{"compound": "GaNiScN", "space_group": "P4/nmm", "method": "DFT-r2SCAN", "incompressibility [GPa]": 151}